DFT results

Calculations on Mg₄O₅Zn (Immm, #71) with GGA-PBEsol yield a lowest zone-centre optic mode frequency (negative when imaginary) of 135.5 cm-1, an ε_∞ (isotropic average) of 3.532, a Tr(κ_L)/3 at 300 K of 18.29 W m⁻¹ K⁻¹, a mean κ_lat of the monoisotopic crystal at T = 300 K of 18.98 W m⁻¹ K⁻¹ and a mean long-wavelength refractive index of 1.879.

With DD-RSH-CAM, we obtain for an O monovacancy in Ca₃O₈P₂ (R-3m, #166) (18h site at (0.16, 0.84, 0.57)) (remark: further charges may be stable) a (+2/0) CTL above the VBM of 5.06 eV and a (+2/0) CTL below the CBM of 4.48 eV.

Calculations on Au₂BiIn (Pmmn, #59) with DFT-LDA yield an electronic DOS in a window of about ±0.4 eV centered on the Fermi energy of 0.379 states/eV per atom.

Calculations on Sr2HoReO6 (Fm-3m) with r²SCAN yield an average Bader charge of Sr of 1.64 e, an average Bader charge of Ho of 2.13 e, an average Bader charge of Re of 2.60 e and an average Bader charge of O of -1.34 e.

With r2SCAN+SOC, we obtain for CrF₄Sn (I4₁md, #109) a MAE/V of 0.32 MJ/m³, an E_MAE of 0.19 meV per magnetic atom, a μ₀H_K of 1.6 T, a magnetic hardness parameter κ of 1.27, a theoretical limit of the magnetic energy product (BH)_max of 49 kJ/m³ and a spin part of the magnetisation of 0.50 T.

Calculations on the (100) surface of RuNb8Mo3O32 (P1) with r²SCAN (remark: may be polar) yield a surface energy of 0.87 J/m².

With r2SCAN+rVV10, we obtain for Fm-3m LiF(100) on I4/mmm SnF4(001) an ideal work of separation (W_sep) of 0.204 J/m², a d_min (film–substrate) of 2.21 Å and an interface dipole (ID) of 0.217 eV.

With r²SCAN, we obtain for PdSe₈Ti₄ (R-3m, #166) a calculated band gap of 0.00 eV.

With r2SCAN+SOC, we obtain for electron carriers in AlCu₂InSe₄ (I-42m, #121) (remark: The undoped crystal's own electrons and holes change the coefficient by 10 μV/K or more up to 10¹⁸ per cm³ at 600 K and up to 10¹⁹ at 900 K, and the second set's often at heavier doping and lower temperature too. Those values hang on the gap, and on giving electrons and holes the same relaxation time. r2SCAN usually makes a gap too narrow. HSE06 gives these bands a gap of 1.14 eV) a highest power factor normalised by the relaxation time at 300 K of 1.4 ×10¹⁰ W/(m K² s), a highest power factor normalised by the relaxation time at 600 K of 6.6 ×10¹⁰ W/(m K² s) and a highest power factor normalised by the relaxation time at 900 K of 16 ×10¹⁰ W/(m K² s).

With r2SCAN+rVV10, we obtain for Cl₈H₂Pu (P-1, #2) an energy above the ground-state hull of 117 meV/atom, a cohesive energy per atom of 2.84 eV per atom, a theoretical density of 3.23 g cm⁻³ and a spin-orbit-corrected formation energy per atom of -1.163 eV per atom.

With r²SCAN, we obtain for Ga₃HNb₅ (I4/mcm, #140) (without spin polarization) a volume of 15.3 A^3/atom.

With r²SCAN, we obtain for Na₃O₈P₂Sc (C2/m, #12) an average atomic basin volume of sodium from Bader analysis of 8.4 Å³, an average atomic basin volume of scandium from Bader analysis of 8.4 Å³, an average atomic basin volume of phosphorus from Bader analysis of 2.8 Å³ and an average atomic basin volume of oxygen from Bader analysis of 15.7 Å³.

With r²SCAN, we obtain for Li₂Se₃U (Cmmm, #65) an electron DOS mass m_de of 7.6 m_0, an effective DOS N_c (T = 300 K) of 5.3e+20 per cm³, a spacing of the two lowest conduction bands in the spin channel of the CBM of 0.07 eV, a hole mass of 5.8 m_0, a hole DOS mass m_dh of 5.4 m_0 and an effective DOS N_v (T = 300 K) of 3.2e+20 per cm³.

With HSE, we obtain for Ac₃K₃NpS₈ (R-3m, #166) a calculated band gap of 2.94 eV.

Calculations on Cr₄HfTi (F-43m, #216) with r²SCAN yield an incompressibility of 206 GPa.

Calculations on Rb₂Se (Pnma, #62) with r2SCAN+rVV10 yield an energy above the ground-state hull of 0.0 meV/atom, a cohesive energy per atom of 2.72 eV per atom and a theoretical density of 3.67 g cm⁻³. Measurements on Rb2Se (Fm-3m) find a cohesive energy of 2.78 eV per atom (heats of formation) and a density of 3.22 g/cm³.

Calculations on La3AuGeSe7 (P63) with r2SCAN+rVV10 yield a c_V(298 K) of 0.232 J/g·K.

With r²SCAN, we obtain for WCrRh6 (P4/mmm) a DOS at the Fermi level of 0.80 per eV per atom.

Calculations on IrBrCl3 (Cc) with HSE yield a highest Ir on-site moment magnitude within atom-centered spheres of 0.43 Bohr magnetons, a highest Br on-site moment magnitude within atom-centered spheres of 0.17 Bohr magnetons and a highest Cl on-site moment magnitude within atom-centered spheres of 0.10 Bohr magnetons.

With r2SCAN+rVV10, we obtain for C₁₈H₁₃NO₄ (P-1, #2) an energy above the ground-state hull of 229 meV/atom, a cohesive energy per atom of 5.33 eV per atom and a theoretical density of 1.54 g cm⁻³.

Calculations on O₄PSrTl (P2₁/m, #11) with r2SCAN+rVV10 yield a V_zz(Tl) of 15.2 ×10²¹ V/m², a Tl-site field-gradient asymmetry parameter of 0.20, a V_zz(Sr) of -6.32 ×10²¹ V/m², a Sr-site field-gradient asymmetry parameter of 0.21, a magnitude of C_Q(Sr) of 46.6 MHz and a highest Sr NQR frequency of 7.74 MHz.

Calculations on PuSe₄TeTl₂ (P2/m, #10) with HSE yield a calculated band gap of 0.00 eV.

With r²SCAN, we obtain for CaLaPd2Pt6B2 (P6/mmm) an incompressibility of 176 GPa.

With r²SCAN, we obtain for La4C5 (Pbam) a CIE L* of 64, an a* (CIELAB colour) of -1, a CIE 1976 b* coordinate of 7 and a CIELAB chroma C* of 8.